cesium rubidium gold telluride (Cs3Rb3Au2Te2) in R3
functional: PBE
total spin moment: 0.00 μB per formula unit

In2(TeO3)3 in Pnma
functional: r²SCAN
total spin moment: 0.00 μB per formula unit